Calculations on Ba3SrC8 in C2, monoclinic with DFT (r2SCAN) yield an average distance between Ba and its 8 nearest neighbours of 3.044 angstrom and an average distance between Sr and its 8 nearest neighbours of 2.914 angstrom.